[MACE-MPA-0 (machine-learned potential)] Mn-Fe-Pd-Ni compound MnFe2Pd3Ni6 (space group Pm): unit cell volume (Z = 1) = 150.9 Å³
[SevenNet-l3i5+D3(BJ) (machine-learned potential)] C16H12O2 (space group P21/c): unit cell volume (Z = 4) = 1122 Å³